hexagonal AlHf3N2 [P63/mmc] by PBEsol with the coupling to phonons => Sommerfeld coefficient γ 6.72 mJ/(mol K²)
LaRhC2 [Amm2] by PBEsol with the coupling to phonons => Sommerfeld coefficient γ 2.03 mJ/(mol K²)
tetragonal LaPtSi [I41md] by PBEsol with the coupling to phonons => Sommerfeld coefficient γ 8.54 mJ/(mol K²)
TiNb2B2 [P4/mbm] by PBEsol with the coupling to phonons => Sommerfeld coefficient γ 10.21 mJ/(mol K²)
rhombohedral PtCuBe4 [R3m] by PBEsol with the coupling to phonons => Sommerfeld coefficient γ 7.57 mJ/(mol K²)
trigonal Th2Ag2TlPb [P3m1] by PBEsol with the coupling to phonons => Sommerfeld coefficient γ 11.30 mJ/(mol K²)
tetragonal Th2Au [I4/mcm] by PBEsol with the coupling to phonons => Sommerfeld coefficient γ 16.67 mJ/(mol K²)
cubic SrRhAs [P213] by PBEsol with the coupling to phonons => Sommerfeld coefficient γ 2.06 mJ/(mol K²)